PS2 in C2 | r2SCAN+rVV10 | minimum S–S interatomic distance 2.07 angstrom | minimum phosphorus–sulfur bond distance d_min 2.13 angstrom
Mg2MnO4 in Cmmm | r2SCAN+U | minimum manganese–oxygen bond distance d_min 1.90 angstrom | minimum magnesium–oxygen bond distance d_min 2.09 angstrom
Sc2MgAu3 in P-3m1 | DFT (r2SCAN) | minimum magnesium–gold bond distance d_min 2.85 angstrom | minimum scandium–gold bond distance d_min 2.86 angstrom
BaAl2(P2O7)2 in P-1 | DFT (r2SCAN) | minimum phosphorus–oxygen bond distance d_min 1.49 angstrom | minimum aluminum–oxygen bond distance d_min 1.86 angstrom | minimum barium–oxygen bond distance d_min 2.75 angstrom